Calculated properties

HSE06 run on Y2ScVO6 (space group No. 146) finished: calculated Eg^dir = 3.17 eV
r2SCAN run on a-Fe0.51Co0.35Ta0.14 (remark: a learned potential made the glass; some cells are partly ordered) finished: specific heat capacity in the harmonic approximation at 500 K = 0.324 J/(g K), specific heat capacity in the harmonic approximation at 600 K = 0.327 J/(g K)